DFT results

Compound; Symmetry; Method; Remark; Result
Zn₃Au₂IrZr₃; P6̄2m; MACE-MPA-0 (machine-learned potential); -; unit cell volume (9 atoms) 160.9 Å³
FeBaAsO₆; P312; r²SCAN; not the ground state; unit cell volume (Z = 1) 121.2 Å³
NiEuN; Pnma; r²SCAN; -; unit cell volume (36 atoms) 569.9 Å³
In₂BaP₂; P6₃/mmc; r2SCAN+rVV10; -; "unit cell volume 277.2 Å³; number of formula units Z 2"
Al₂Mg₂Sr; I4/mmm; GGA-PBEsol; -; "unit cell volume 248.7 Å³; number of atoms in the cell 10; volume per atom 24.87 Å³"
Ba4Bi3ZnO12; Im-3m; r²SCAN; -; "unit cell volume (Z = 2) 613.6 Å³; volume per atom 15.34 Å³"
BiY₄Te₃; Cmmm; PET-MAD-S 1.6 (machine-learned potential); -; "unit cell volume 477.3 Å³; number of atoms in the cell 16"
VSn₂O₆; Pnma; r2SCAN+U+rVV10; -; "unit cell volume 418.3 Å³; number of atoms in the cell 36"
Mn₄PrRbP₄; P4/mmm; r²SCAN; -; unit cell volume (Z = 1) 203.6 Å³
Al₂TiCd; P4/mmm; GGA-PBEsol; -; unit cell volume (Z = 1) 66.10 Å³
carbon (C); R3̄m; LDA; -; "unit cell volume (hexagonal axes) 106.4 Å³; number of atoms in the cell 12"
Pt₄La; I4/mmm; HSE; -; "unit cell volume 190.2 Å³; number of formula units Z 2"
Pb₄As₂ClBr; P2/m; r2SCAN+rVV10+SOC; -; "unit cell volume 235.3 Å³; number of formula units Z 1"
InScHf₆N₂; Amm2; HSE12; -; "unit cell volume 366.7 Å³; number of formula units Z 2"
Al₄SeS₃; Cm; HSE06+D3(BJ); -; "unit cell volume 347.2 Å³; number of formula units Z 2"
Pt₂PdLa₃; R3̄c; r²SCAN; -; "unit cell volume (hexagonal axes) 963.0 Å³; number of formula units Z 6"
tin(II) sulfate (SnSO₄); P2₁/m; r²SCAN; -; unit cell volume (Z = 2) 182.0 Å³
Bi₂Ru₆Ti₄SbAs; Cm; PET-MAD-S 1.6 (machine-learned potential); -; "unit cell volume (28 atoms) 473.8 Å³; volume per atom 16.92 Å³"
rock-salt PbTe; Fm-3m; GGA-PBE; -; unit cell volume (8 atoms) 283.2 Å³
gold dioxide (AuO₂); Fd3̄m; WC; -; unit cell volume (Z = 16) 758.2 Å³
Al₄Cu₂MoNb; C2; GGA-PBEsol; -; unit cell volume (48 atoms) 692.5 Å³
LuB₂C₂; P4/mbm; r²SCAN; -; "unit cell volume (10 atoms) 96.80 Å³; volume per atom 9.680 Å³"
Tc₃TaO₁₂; Im3̄m; r²SCAN; -; unit cell volume (32 atoms) 430.1 Å³
Ni3In; I4/mmm; LDA; -; "unit cell volume 96.06 Å³; number of formula units Z 2"
PtBiSbO₆; P312; r2SCAN+rVV10; -; "unit cell volume (Z = 1) 119.0 Å³; volume per atom 13.22 Å³"
GaZnFe₂; I4/mmm; GGA-PBEsol; -; unit cell volume (16 atoms) 196.9 Å³
Ti₉O; C2/m; GGA-PBE; -; "unit cell volume 640.0 Å³; number of atoms in the cell 40; volume per atom 16.00 Å³"
TaBaO₃; Pm3̄m; GGA-PBEsol; -; "unit cell volume 67.94 Å³; number of atoms in the cell 5; volume per atom 13.59 Å³"
NbLaBaO₅; P3; r²SCAN; -; unit cell volume (24 atoms) 351.1 Å³
Zr₂LaNaO₆; Imm2; PET-MAD-S 1.6 (machine-learned potential); -; "unit cell volume 269.4 Å³; number of atoms in the cell 20; volume per atom 13.47 Å³"
Mg₂PI; R3̄m; r²SCAN; -; "unit cell volume (hexagonal axes, 12 atoms) 285.2 Å³; volume per atom 23.77 Å³"
GaZn₃Sc₄; R3̄m; optPBE-vdW; -; "unit cell volume (hexagonal axes) 452.8 Å³; number of formula units Z 3; volume per atom 18.86 Å³"